[r²SCAN+rVV10] orthorhombic CsLaTiS4 (P212121): ΔE_hull = 4 meV/atom, cohesive energy of the solid = 5.12 eV per atom, density = 3.58 g/cc
[r²SCAN+U] orthorhombic Cu3Co9O16 (C222): shear elastic modulus = 86 GPa, E = 227 GPa
[hybrid DFT (HSE06)] orthorhombic Na3Li2AlSi2O8 (Cmce): computed energy band gap = 6.0 eV
[r²SCAN + SOC] monoclinic Na2Al2Te3S (C2): spin-splitting energy ΔE (VB) = 59 meV, coefficient α of the SOC-induced valence-band spin splitting = 0.37 eV Å, spin-orbit-induced spin splitting in the conduction band = 0.00 meV, conduction-band spin-splitting coefficient α = 0.11 eV Å
[r²SCAN+DMFT at 600 K with a fixed double counting, paramagnetic] orthorhombic Co3Ni4Pt (Pmmm): maximum root-mean-square z component of the instantaneous local moment in DMFT = 1.64 Bohr magnetons, maximum persistent local magnetic moment along one axis in the paramagnetic state (DMFT) = 0.95 Bohr magnetons
[r²SCAN + SOC] SrCuSeF (P4/nmm): intrinsic electrical conductivity in the a direction divided by the relaxation time at 900 K = 0.00021 ×10¹⁸ per Ω m s, relaxation-time-normalized electrical conductivity of the undoped crystal parallel to the c axis at 900 K = 0.00011 ×10¹⁸ per Ω m s
[DFT (r2SCAN)] hexagonal Sc2AsSe (P63/mmc): ħω_p = 3.6 eV, root mean square electron velocity on the Fermi surface = 0.44 ×10⁶ m/s, density of states at the Fermi level for both spins = 0.54 per eV per atom, dimensionless electron–phonon coupling (EPC) strength λ = 0.28, transport electron-phonon coupling constant = 0.31, phonon energy ħω where cumulative λtr(ω) reaches λtr/2 = 25 meV
[DFT (r2SCAN)] monoclinic V2O3(SeO4)2 (C2/c), 600 K: phonon frequency at which cumulative κ_lat reaches 50% of the total = 49 cm^-1, phonon frequency at which cumulative κ_lat reaches 90% of the total = 250 cm^-1